{"compound": "cubic In4SbP3", "space_group": "P-43m, cubic", "method": "r2SCAN+rVV10", "density [g/cm³]": 5.06, "energy above competing phases [meV/atom]": 44, "cohesive energy [eV/atom]": 3.27}
{"compound": "triclinic In2MnF6", "space_group": "P-1, triclinic", "method": "r2SCAN+U", "density [g/cm³]": 5.31, "energy above competing phases [meV/atom]": 4}
{"compound": "hexagonal BiZr", "space_group": "P6_3/mmc, hexagonal", "method": "r2SCAN+rVV10", "density [g/cm³]": 9.22, "energy above competing phases [meV/atom]": 63, "cohesive energy [eV/atom]": 4.71, "states at Fermi level [per eV per atom]": 0.57}
{"compound": "monoclinic YRbGeS4", "space_group": "P2_1/m, monoclinic", "method": "r2SCAN+rVV10", "remark": "elastically unstable", "density [g/cm³]": 3.46}
{"compound": "UFeSi", "space_group": "Pnma", "method": "r²SCAN", "density [g/cm³]": 10.77, "energy above competing phases [meV/atom]": -2, "cohesive energy [eV/atom]": 5.29, "states at Fermi level [per eV per atom]": 0.74}
{"compound": "CaBe2As2", "space_group": "P-3m1", "method": "r²SCAN", "density [g/cm³]": 3.92, "energy above competing phases [meV/atom]": -105, "cohesive energy [eV/atom]": 3.84}
{"compound": "orthorhombic NiCuF4", "space_group": "Cmmm, orthorhombic", "method": "r2SCAN+U", "density [g/cm³]": 4.94}
{"compound": "monoclinic AlInAg2O4", "space_group": "C2/m, monoclinic", "method": "r²SCAN", "density [g/cm³]": 6.86, "energy above competing phases [meV/atom]": 35, "cohesive energy [eV/atom]": 4.56}
{"compound": "AlTiN", "space_group": "P3m1", "method": "r²SCAN", "density [g/cm³]": 4.04, "energy above competing phases [meV/atom]": 76, "cohesive energy [eV/atom]": 5.69, "states at Fermi level [per eV per atom]": 0.27}
{"compound": "trigonal Hf2ScBi6Rb7O18", "space_group": "P-31m, trigonal", "method": "r²SCAN", "density [g/cm³]": 5.98, "energy above competing phases [meV/atom]": 82, "cohesive energy [eV/atom]": 4.53}
{"compound": "monoclinic Pt4Ni5", "space_group": "C2/m, monoclinic", "method": "r²SCAN", "density [g/cm³]": 15.3}
{"compound": "hexagonal Co2Mo2Zr3Si2", "space_group": "P-6m2, hexagonal", "method": "r²SCAN", "density [g/cm³]": 7.26, "energy above competing phases [meV/atom]": 131, "cohesive energy [eV/atom]": 5.70, "states at Fermi level [per eV per atom]": 0.75}
{"compound": "orthorhombic Ti2LiO4", "space_group": "Imm2, orthorhombic", "method": "r²SCAN", "density [g/cm³]": 3.98, "energy above competing phases [meV/atom]": 37, "states at Fermi level [per eV per atom]": 0.20}
{"compound": "tetragonal AgLi2AsS4", "space_group": "I-42m, tetragonal", "method": "r²SCAN", "density [g/cm³]": 3.24, "energy above competing phases [meV/atom]": -2, "cohesive energy [eV/atom]": 3.28}
{"compound": "orthorhombic GaRhNi8", "space_group": "Cmmm, orthorhombic", "method": "r²SCAN", "density [g/cm³]": 9.53, "energy above competing phases [meV/atom]": 43, "cohesive energy [eV/atom]": 4.66, "states at Fermi level [per eV per atom]": 0.84}
{"compound": "triclinic IrCo3", "space_group": "P-1, triclinic", "method": "r²SCAN", "density [g/cm³]": 13.01, "cohesive energy [eV/atom]": 5.29, "states at Fermi level [per eV per atom]": 0.87}
{"compound": "monoclinic TiCr2O8", "space_group": "C2/m, monoclinic", "method": "r2SCAN+rVV10", "density [g/cm³]": 3.24, "energy above competing phases [meV/atom]": 1, "cohesive energy [eV/atom]": 5.34}
{"compound": "amorphous Co40Fe40B20", "method": "r²SCAN", "remark": "a learned potential made the glass", "density [g/cm³]": 7.81}
{"compound": "orthorhombic TiCa7N6", "space_group": "Ibam, orthorhombic", "method": "r²SCAN", "density [g/cm³]": 2.99, "energy above competing phases [meV/atom]": 27, "cohesive energy [eV/atom]": 4.61}
{"compound": "amorphous Sb29Ge23Se39Te9", "method": "r2SCAN+rVV10", "remark": "a learned potential made the glass", "density [g/cm³]": 5.218, "Young's modulus [GPa]": 23.4, "mean coordination": 2.81, "mean bond length [Å]": 2.623, "formation energy [eV/atom]": -0.0793}
{"compound": "hexagonal AlTi3C2", "space_group": "P6_3/mmc, hexagonal", "observed": "density 4.25 g/cm³ (hexagonal)", "method": "r²SCAN", "density [g/cm³]": 4.25, "cohesive energy [eV/atom]": 6.36, "states at Fermi level [per eV per atom]": 0.279}
{"compound": "melt-quenched amorphous Ge14Te34Se30S22", "method": "r2SCAN+rVV10", "remark": "a learned potential made the glass", "density [g/cm³]": 4.45}
{"compound": "tetragonal V4BaC4", "space_group": "P-42m, tetragonal", "method": "r²SCAN", "density [g/cm³]": 5.02, "energy above competing phases [meV/atom]": 226, "cohesive energy [eV/atom]": 6.01, "states at Fermi level [per eV per atom]": 0.31}
{"compound": "orthorhombic SnNi2", "space_group": "Pmmn, orthorhombic", "method": "r²SCAN", "density [g/cm³]": 9.290, "mean distance to the nearest neighbour [Å]": 2.514, "lattice constant a [Å]": 3.020, "lattice constant b [Å]": 4.051, "lattice constant c [Å]": 6.898, "mean distance from the Sn site to its 11 nearest neighbours [Å]": 2.669}
{"compound": "triclinic InMgSi", "space_group": "P-1, triclinic", "method": "r²SCAN", "density [g/cm³]": 4.19, "energy above competing phases [meV/atom]": 61, "cohesive energy [eV/atom]": 2.97, "states at Fermi level [per eV per atom]": 0.28}
{"compound": "orthorhombic Cs2GeSi", "space_group": "Ibca, orthorhombic", "method": "r²SCAN", "density [g/cm³]": 3.97, "energy above competing phases [meV/atom]": 19, "cohesive energy [eV/atom]": 2.70}
{"compound": "GaAl4", "space_group": "R-3m", "method": "revTPSS", "density [g/cm³]": 3.63, "states at Fermi level [per eV per atom]": 0.43}
{"compound": "triclinic Tl2Ba5Fe5S12O48", "space_group": "P-1, triclinic", "method": "r2SCAN+U", "density [g/cm³]": 4.20, "energy above competing phases [meV/atom]": 43}
{"compound": "orthorhombic Sc5Si2Te2", "space_group": "Cmce, orthorhombic", "method": "r²SCAN", "density [g/cm³]": 4.61, "energy above competing phases [meV/atom]": 1, "cohesive energy [eV/atom]": 4.84, "states at Fermi level [per eV per atom]": 0.61}
{"compound": "tetragonal ZnO", "space_group": "I4/mcm, tetragonal", "observed": "ZnO (P63mc): cohesive energy 728.18 kJ/mol (enthalpy of atomisation at 298.15 K); ZnO (phase not stated): density 5606 kg/m³ (hexagonal)", "method": "r²SCAN", "density [g/cm³]": 5.33, "energy above competing phases [meV/atom]": 143, "cohesive energy [eV/atom]": 3.62}
{"compound": "orthorhombic U2KSe6", "space_group": "Immm, orthorhombic", "method": "r2SCAN+rVV10", "density [g/cm³]": 6.73}
{"compound": "Cu2GaBi2", "space_group": "I4/mmm", "method": "r²SCAN", "density [g/cm³]": 9.57, "cohesive energy [eV/atom]": 2.87, "states at Fermi level [per eV per atom]": 0.311}